Q: What does r2SCAN+rVV10 give for Rb1 Sb5 V3 [P6/mmm, hexagonal]?
A: The unit-cell volume (9 atoms) is 237.2 Å³.

Q: What does DFT (PBEsol) give for Hg1 Te4 Zn3 [I-42m, tetragonal]?
A: The cell volume V is 471.0 Å³ and the number of formula units Z is 2.

Task: estimate the SG4 result for Cu1 Rh4 Sc5 [P4/mmm, tetragonal].
Answer: volume of the unit cell (10 atoms) 163.7 Å³ and volume per atom 16.37 Å³

Q: What does PET-MAD-S 1.6 (machine-learned potential) give for In1 Sc2 Se1 [R-3m, rhombohedral]?
A: The unit cell volume (hexagonal axes) is 269.4 Å³ and the number of atoms in the cell is 12.

Task: estimate the HSE06 hybrid DFT result for C3 W4 [R-3m, rhombohedral].
Answer: unit cell volume (hexagonal axes) 235.4 Å³ and number of formula units Z 3

Q: What does DFT (PBEsol) give for As5 Ga1 In5 P1 [P3m1, trigonal]?
A: The cell volume is 322.3 Å³ and the number of formula units Z is 1.

Q: What does DFT (PBEsol) give for Al1 Li1 O2 [R-3m, rhombohedral]?
A: The conventional cell volume (hexagonal axes) is 117.4 Å³ and the number of formula units Z is 3.

Task: estimate the r2SCAN meta-GGA result for Au3 O6 Y1 [P-1, triclinic].
Answer: volume of the conventional unit cell (Z = 4) 539.6 Å³ and volume per atom 13.49 Å³

Q: What does mBEEF give for Cd1 In1 Rh2 [Fm-3m, cubic]?
A: The cell volume is 259.3 Å³, the number of atoms in the cell is 16 and the volume per atom is 16.21 Å³.

Task: estimate the DFT (PBEsol) result for CdHgZn2Se4 [I-4].
Answer: unit-cell volume 402.9 Å³, number of formula units Z 2 and volume per atom 25.18 Å³

Q: What does r2SCAN meta-GGA give for As1 Ga1 In3 P3 [Cm, monoclinic]?
A: The unit cell volume is 398.9 Å³ and the number of formula units Z is 2.

Q: What does PET-OMAD-S (machine-learned potential) give for Cd1 Mg4 Te5 [I-4m2, tetragonal]?
A: The volume of the unit cell is 670.2 Å³, the number of formula units Z is 2 and the volume per atom is 33.51 Å³.